Calculated properties

MACE-MPA-0 (machine-learned potential) run on Cu2CoPtAl4 (Cmmm) (remark: doubtful: it relaxed to a cell whose proportions differ from the given one's by over 8%) finished: unit cell volume (16 atoms) = 208.8 Å³
r2SCAN run on RbInMo2O8 (Pnma) finished: cell volume V (Z = 4) = 801.1 Å³
LDA run on Sc4P3S (Cmmm) finished: volume of the conventional unit cell = 277.6 Å³, number of formula units Z = 2
r2SCAN run on Fe2IrBe (P42/mmc) finished: unit-cell volume = 93.52 Å³, number of atoms in the cell = 8
HSE06 run on Ca4Ir4Ga2SiGe (I4mm) finished: volume of the conventional unit cell = 494.7 Å³, number of atoms in the cell = 24
PBEsol run on AlB2-type ScB2 (P6/mmm) finished: unit cell volume (3 atoms) = 29.43 Å³, volume per atom = 9.811 Å³
rev-vdW-DF2 run on Lu(OH)2Cl (P21/m) finished: unit cell volume = 137.5 Å³, number of formula units Z = 2
HISS+SOC run on ordered In0.6Al0.4P0.8Sb0.2 (Imm2) finished: unit cell volume = 494.1 Å³, number of atoms in the cell = 20
SevenNet-l3i5 (machine-learned potential) run on CaMnAsH (P4/nmm) finished: volume of the conventional unit cell (Z = 2) = 135.6 Å³
SevenNet-0 (machine-learned potential) run on CsPO2 (P3121) finished: cell volume (Z = 3) = 348.1 Å³
r2SCAN0 run on Sr24CeHf5O36 (P-3) finished: unit cell volume (66 atoms) = 1034 Å³, volume per atom = 15.66 Å³
r2SCAN run on CdZn2S3 (R3m) finished: unit cell volume (hexagonal axes, Z = 3) = 385.6 Å³